DFT results

As measured, CsPbCl3 (cubic perovskite, Pm-3m) has a Debye temperature of 119 K (323 K, from elastic constants, from Hill average velocities, pulse ultrasonic elastic constants). We ran r2SCAN+rVV10 on γ-cesium lead trichloride and found that its upper limit of the phonon spectrum is 251 cm-1, its first moment of the normalized phonon density of states is 91 cm-1, its Debye characteristic temperature from the first moment of the phonon spectrum is 175 K, its largest phonon DOS gap is 8 cm-1, its ZPE is 16.9 meV atom⁻¹ and its isochoric specific heat capacity (298 K) is 0.273 J/(g K).

When Fe2AlB2 [Cmmm] is calculated with r²SCAN, the upper limit of the phonon spectrum is 917 cm-1, the first moment of the normalized phonon density of states is 415 cm-1, the Debye characteristic temperature from the first moment of the phonon spectrum is 796 K, the largest phonon DOS gap is 60 cm-1, the ZPE is 77.2 meV atom⁻¹ and the isochoric specific heat capacity (298 K) is 0.558 J/(g K).

When layered LiRhO2 [R-3m, no. 166] is calculated with r²SCAN, the upper limit of the phonon spectrum is 627 cm-1, the zone-center wavenumber νLO of the highest longitudinal mode is 627 cm-1, the first moment of the normalized phonon density of states is 359 cm-1, the Debye characteristic temperature from the first moment of the phonon spectrum is 689 K, the largest phonon DOS gap is 0 cm-1 and the ZPE is 66.8 meV atom⁻¹.

We ran r2SCAN+U on Sr3CuFe2O8 [Pmm2, no. 25] (remark: may be too low, without LO-TO splitting) and found that its upper limit of the phonon spectrum is 611 cm-1.

When HgZnSe2 [Pmn21, no. 31] is calculated with r2SCAN+rVV10, the upper limit of the phonon spectrum is 233 cm-1 and the zone-center wavenumber νLO of the highest longitudinal mode is 233 cm-1.

When WMo [Cmmm, no. 65] is calculated with r²SCAN, the upper limit of the phonon spectrum is 270 cm-1, the first moment of the normalized phonon density of states is 181 cm-1, the Debye characteristic temperature from the first moment of the phonon spectrum is 347 K, the largest phonon DOS gap is 0 cm-1, the ZPE is 33.6 meV atom⁻¹ and the isochoric specific heat capacity (298 K) is 0.167 J/(g K).

We ran r²SCAN on Cu2BeGeS4 [I-42m] and found that its upper limit of the phonon spectrum is 562 cm-1, its zone-center wavenumber νLO of the highest longitudinal mode is 561 cm-1, its first moment of the normalized phonon density of states is 255 cm-1, its Debye characteristic temperature from the first moment of the phonon spectrum is 489 K, its largest phonon DOS gap is 77 cm-1 and its ZPE is 47.4 meV atom⁻¹.

When Mg2In2Te5 [P-3m1, no. 164] is calculated with r2SCAN+rVV10, the upper limit of the phonon spectrum is 255 cm-1, the first moment of the normalized phonon density of states is 119 cm-1, the Debye characteristic temperature from the first moment of the phonon spectrum is 228 K, the largest phonon DOS gap is 18 cm-1, the ZPE is 22.1 meV atom⁻¹ and the isochoric specific heat capacity (298 K) is 0.237 J/(g K).

When apatite-type barium chlorovanadate is calculated with r²SCAN, the upper limit of the phonon spectrum is 893 cm-1, the zone-center wavenumber νLO of the highest longitudinal mode is 893 cm-1, the first moment of the normalized phonon density of states is 319 cm-1, the Debye characteristic temperature from the first moment of the phonon spectrum is 612 K, the largest phonon DOS gap is 363 cm-1 and the ZPE is 59.4 meV atom⁻¹.

When calcium nitride fluoride [Fd-3m, no. 227] is calculated with r²SCAN, the upper limit of the phonon spectrum is 568 cm-1, the zone-center wavenumber νLO of the highest longitudinal mode is 568 cm-1, the first moment of the normalized phonon density of states is 259 cm-1, the Debye characteristic temperature from the first moment of the phonon spectrum is 497 K, the largest phonon DOS gap is 0 cm-1 and the ZPE is 48.2 meV atom⁻¹.

When Mn3Nb6O11 [P-3m1, no. 164] is calculated with r2SCAN+U, the upper limit of the phonon spectrum is 693 cm-1, the first moment of the normalized phonon density of states is 338 cm-1, the Debye characteristic temperature from the first moment of the phonon spectrum is 649 K, the largest phonon DOS gap is 0 cm-1, the ZPE is 63.0 meV atom⁻¹ and the isochoric specific heat capacity (298 K) is 0.438 J/(g K).

We ran r²SCAN on K3LiSi4 [Pnma, no. 62] and found that its upper limit of the phonon spectrum is 499 cm-1, its zone-center wavenumber νLO of the highest longitudinal mode is 498 cm-1, its first moment of the normalized phonon density of states is 193 cm-1, its Debye characteristic temperature from the first moment of the phonon spectrum is 371 K, its largest phonon DOS gap is 79 cm-1 and its ZPE is 36.0 meV atom⁻¹.

When BaIn2F8 [C2/m, no. 12] is calculated with r²SCAN, the upper limit of the phonon spectrum is 498 cm-1, the zone-center wavenumber νLO of the highest longitudinal mode is 487 cm-1, the first moment of the normalized phonon density of states is 254 cm-1, the Debye characteristic temperature from the first moment of the phonon spectrum is 488 K, the largest phonon DOS gap is 0 cm-1 and the ZPE is 47.3 meV atom⁻¹.

When BaLaAlO4 [P212121, no. 19] is calculated with r²SCAN, the upper limit of the phonon spectrum is 808 cm-1, the zone-center wavenumber νLO of the highest longitudinal mode is 808 cm-1, the first moment of the normalized phonon density of states is 323 cm-1, the Debye characteristic temperature from the first moment of the phonon spectrum is 619 K, the largest phonon DOS gap is 174 cm-1 and the ZPE is 60.0 meV atom⁻¹.

We ran r²SCAN on Li3AmSb2 [P-3m1, no. 164] and found that its upper limit of the phonon spectrum is 383 cm-1, its first moment of the normalized phonon density of states is 189 cm-1, its Debye characteristic temperature from the first moment of the phonon spectrum is 363 K, its largest phonon DOS gap is 73 cm-1, its ZPE is 35.2 meV atom⁻¹ and its isochoric specific heat capacity (298 K) is 0.270 J/(g K).

When Pb3(IO3)2Cl4 [C2/c, no. 15] is calculated with r²SCAN, the upper limit of the phonon spectrum is 793 cm-1, the zone-center wavenumber νLO of the highest longitudinal mode is 792 cm-1, the first moment of the normalized phonon density of states is 226 cm-1, the Debye characteristic temperature from the first moment of the phonon spectrum is 434 K, the largest phonon DOS gap is 333 cm-1 and the ZPE is 42.1 meV atom⁻¹.